Calculated properties

Crystal, Space group, Case, Theory, Result
orthorhombic ZnMgBaS3, Cmcm, -, r2SCAN, molar heat capacity at constant volume at 50 K 40.2 J/(mol K); molar heat capacity at constant volume at 100 K 88.2 J/(mol K); molar heat capacity at constant volume at 200 K 127.2 J/(mol K); molar heat capacity at constant volume at 298 K 138.6 J/(mol K); molar heat capacity at constant volume at 600 K 147.0 J/(mol K); molar heat capacity at constant volume at 1000 K 148.8 J/(mol K)
hexagonal Ga9Mn2Ba, P6/mmm, -, r2SCAN, energy above the convex hull 86 meV/atom; cohesive energy of the solid 3.06 eV per atom; N(EF) 0.42 per eV per atom; unrenormalised electronic heat capacity coefficient 11.9 mJ/(mol K²); volumetric mass density 6.44 g/cm3
orthorhombic MnPtY, Pmma, lattice parameters set to YNiMn values, PBEsol+DMFT, electronic heat capacity coefficient 6.084 mJ/(mol K²)
hexagonal VTiB4, P6/mmm, -, "r2SCAN, harmonic", "upper-to-lower edge frequency ratio of the lowest phonon band gap (r2SCAN, 1 if no gap) 1.22; r2SCAN ZPE 102.0 meV/atom; r2SCAN phonon entropy Sph(298 K) 58.2 J/(mol K)"
CuAl2-type Sn2Fe, -, -, r2SCAN, energy above the convex hull 124 meV/atom; cohesive energy of the solid 3.60 eV per atom; N(EF) 0.18 per eV per atom; unrenormalised electronic heat capacity coefficient 1.29 mJ/(mol K²); volumetric mass density 8.45 g/cm3; heat of formation with spin-orbit effects included 0.128 eV per atom
tetragonal AlZn4Ca2Si3, P-4m2, -, r2SCAN, energy above the convex hull 21 meV/atom; cohesive energy of the solid 3.11 eV per atom; N(EF) 0.19 per eV per atom; unrenormalised electronic heat capacity coefficient 4.6 mJ/(mol K²); volumetric mass density 4.18 g/cm3
monoclinic SnY4SbTe2, P2/m, -, r2SCAN+rVV10, energy above the convex hull 1 meV/atom; cohesive energy of the solid 5.01 eV per atom; N(EF) 0.25 per eV per atom; unrenormalised electronic heat capacity coefficient 4.72 mJ/(mol K²); volumetric mass density 5.98 g/cm3; heat of formation with spin-orbit effects included -1.423 eV per atom
(001) orthorhombic MoHfGe surface, Pnma, 8.3 Å thick layer, PBEsol+DMFT, electronic heat capacity coefficient 4.260 mJ/(mol K²)
orthorhombic InFeMgO4, Imma, -, r2SCAN+U, phonon entropy Sph(50 K) 4.9 J/(mol K); phonon entropy Sph(100 K) 23.8 J/(mol K); phonon entropy Sph(200 K) 74.9 J/(mol K); phonon entropy Sph(298 K) 123.2 J/(mol K); phonon entropy Sph(600 K) 228.2 J/(mol K); phonon entropy Sph(1000 K) 313.6 J/(mol K)
PdNiCu, I4mm, -, PBEsol+DMFT, electronic heat capacity coefficient 32.37 mJ/(mol K²)
monoclinic In4Mg2Ca3, C2/m, -, r2SCAN, energy above the convex hull 21 meV/atom; cohesive energy of the solid 2.60 eV per atom; N(EF) 0.32 per eV per atom; unrenormalised electronic heat capacity coefficient 6.75 mJ/(mol K²); volumetric mass density 4.31 g/cm3
orthorhombic Bi5InCa2, Cmmm, -, r2SCAN+rVV10, energy above the convex hull 83 meV/atom; cohesive energy of the solid 2.90 eV per atom; N(EF) 0.56 per eV per atom; unrenormalised electronic heat capacity coefficient 10.64 mJ/(mol K²); volumetric mass density 8.75 g/cm3; heat of formation with spin-orbit effects included -0.437 eV per atom